Simulation summary

At the r²SCAN+rVV10 level, a-As–Te (27 at.% As and 73 at.% Te) (remark: a learned potential made the glass) shows a volumetric mass density of 5.46 g cm⁻³.
According to PBEsol, SnCo$_2$Sc (space group P4/mmm) (P4/mmm order with 67% unlike pairs) has a relative energy E$_{rel}$ (reference: Fm$\bar{3}$m ordering) of 105.9 meV per atom.
At the r2SCAN level, AlScCO (space group R$\bar{3}$m) (at 300 K) shows an a-axis κ$_{ph}$ within one 100 nm crystallite of 11 W/(m K), a lattice thermal conductivity κ$_L$ of an individual 100 nm crystallite along the b axis of 11 W/(m K) and an intragranular κ$_{lat}$ along the c axis (grain size 100 nm) of 6.3 W/(m K).
According to r2SCAN, Al$_5$Fe$_2$Hf$_4$ (space group P2/m) has a T$_{MF}$ of 470 K, a Curie-Weiss temperature θ$_{CW}$ of 470 K and a spin-wave bandwidth of 603 meV.
According to HSE06 with spin–orbit coupling, holes in Si2Se3S (space group Cm) has a thermoelectric power at 600 K and a carrier density of 1e+18 cm⁻³ of 701 μV/K, a thermoelectric power at 600 K and a carrier density of 1e+19 cm⁻³ of 502 μV/K, a thermoelectric power at 600 K and a carrier density of 1e+20 cm⁻³ of 306 μV/K and a thermoelectric power at 600 K and a carrier density of 1e+21 cm⁻³ of 121 μV/K.
At the PBEsol level, ordered SrGe$_{0.5}$Si$_{0.5}$N$_2$ (space group I$\bar{4}$) shows an enthalpy of formation of -0.99 eV per atom.
At the r²SCAN+D3(BJ) level, CdRbCl$_2$Br (space group P4/mmm) (+1% uniaxial strain along [001]) shows a hole eff. mass (directional harmonic avg.) of 0.557 m_e, a strain energy of 0.384 meV per atom and a uniaxial stress σ (positive in tension) of 0.528 GPa.
According to r²SCAN with HSE06 band edges, a substitutional Li impurity at the Sr site in tetragonal perovskite strontium stannate (in the growth that favours it most) has an E$_f$(q = +1, E$_F$ = E$_{VBM}$) of 2.33 eV, an E$_f$(q = 0, E$_F$ = E$_{VBM}$) of 2.45 eV and an E$_f$(q = -1, E$_F$ = E$_{VBM}$) of 3.44 eV.
According to r2SCAN, SnSc$_2$O$_2$ (space group I4/mmm) has a shear elastic modulus of 32.9 GPa, a tensile modulus of 86.8 GPa, a Poisson ratio (ν) of 0.32, a crystal density of 4.68 g cm⁻³, a hydrostatic bulk modulus of 78.1 GPa and a universal anisotropy index A^U of 4.7.
According to r²SCAN+rVV10, C14H12N2O (space group P-1) has a number of 2p electrons per carbon atom in filled states of 2.7, a mean energy of the filled carbon 2p states measured from the valence band edge of -4.79 eV, a number of 1s electrons per hydrogen atom in filled states of 0.7, a mean energy of the filled hydrogen 1s states measured from the valence band edge of -5.36 eV, a number of 2p electrons per oxygen atom in filled states of 4.7 and a mean energy of the filled oxygen 2p states measured from the valence band edge of -3.22 eV.
At the r²SCAN+rVV10 level, AlIrCaSr (space group R3m) shows a g(E$_F$) of 0.59 per eV per atom.
At the r2SCAN level, AgSe3 (space group I4/mmm) shows a number of 4d electrons per silver atom in filled states of 9.8, a band center ε_4d − E$_F$ of occupied Ag states of -4.11 eV, a number of 4p electrons per selenium atom in filled states of 4.2 and a band center ε_4p − E$_F$ of occupied Se states of -3.69 eV.
According to r²SCAN+rVV10, SnAg$_3$Te$_3$ (space group R$\bar{3}$) has a zz component of the Ag electric-field-gradient tensor in its principal axis system of -4.39 ×10²¹ V/m², an EFG asymmetry parameter η at the Ag site of 0.88, a zz component of the Sn electric-field-gradient tensor in its principal axis system of 2.03 ×10²¹ V/m², an EFG asymmetry parameter η at the Sn site of 0.00, a zz component of the Te electric-field-gradient tensor in its principal axis system of -16.4 ×10²¹ V/m² and an EFG asymmetry parameter η at the Te site of 0.86.
According to HISS, a neutral Si vacancy (next to 2 Co, 2 Ir and 1 Si) in CoIr$_3$La$_2$Si$_4$ (space group P$\bar{4}$m2) (30-atom cell) has an average DOS within approximately ±0.4 eV of the Fermi level of 0.327 states/eV per atom.
At the r2SCAN level, AlGa$_4$Au$_3$Y$_2$ (space group P$\bar{4}$m2) shows an ε′(633 nm) of -0.97 and an optical dielectric constant (imaginary part, 633 nm) of 20.
According to MACE-MPA-0 (machine-learned potential), InGa3Al2Sb6 (space group Cm) has a speed of sound (longitudinal, polycrystalline) of 4.013 km/s, a polycrystalline transverse sound velocity of 2.186 km/s and a Debye temperature from elastic wave velocities of 231.5 K.